Calculated properties

Hf2IrAl5 in C2/m was studied in r²SCAN+D3(BJ)-ATM, where its volume of the unit cell equals 266.4 Å³, its number of formula units Z equals 2 and its volume per atom equals 16.65 Å³.
Within r²SCAN, KGa2W6N9 in P-6 is found to have a unit cell volume of 219.2 Å³, a number of atoms in the cell of 18 and a volume per atom of 12.18 Å³.
PbPd3Te4 in Pmmm was studied in MACE-MPA-0 (machine-learned potential) (remark: doubtful: it relaxed to a cell whose proportions differ from the given one's by over 8%), where its unit cell volume (8 atoms) equals 242.1 Å³.
Within HSE, Y4C7 in P2_1/c is found to have a volume of the conventional unit cell of 632.3 Å³, a number of formula units Z of 4 and a volume per atom of 14.37 Å³.
CoPd8 in I4/mmm was studied in PET-OMat-S (machine-learned potential), where its unit-cell volume (Z = 2) equals 268.2 Å³ and its volume per atom equals 14.90 Å³.
LaBiAl2O6 in P42/mcm was studied in GGA-PBEsol, where its volume of the conventional unit cell (Z = 2) equals 214.7 Å³.
Within Stillinger-Weber (force field), ordered Cd0.75Hg0.25Te in P-43m is found to have a unit cell volume (8 atoms) of 271.3 Å³.
Within HSE, FeOsCl8 in Immm is found to have a volume of the unit cell of 602.8 Å³ and a number of atoms in the cell of 20.
CaF2-type platinum dialuminide was studied in GGA-PBEsol, where its volume of the unit cell (12 atoms) equals 205.0 Å³.
Na2MgZr2Se6 in C2/m was studied in r²SCAN+rVV10, where its unit cell volume (Z = 2) equals 538.3 Å³ and its volume per atom equals 24.47 Å³.
Within HSE12s, Y4BiAsO4 in Cmmm is found to have a unit cell volume (Z = 2) of 381.6 Å³ and a volume per atom of 19.08 Å³.
CaNiPt4 in Cmmm was studied in r²SCAN, where its unit-cell volume equals 205.8 Å³ and its number of formula units Z equals 2.
Sc3Ir5Si2 in P4/mbm was studied in r²SCAN, where its unit cell volume equals 313.6 Å³ and its number of formula units Z equals 2.
Within DFT-LDA, MgCuPCl in R3m is found to have a unit cell volume (hexagonal axes, 12 atoms) of 213.0 Å³.
Within r²SCAN+SOC, RuIrGeV in P4mm is found to have a volume of the unit cell (4 atoms) of 54.84 Å³.
C20H18N4O4 in P-1 was studied in r²SCAN+rVV10, where its volume of the unit cell (46 atoms) equals 410.3 Å³.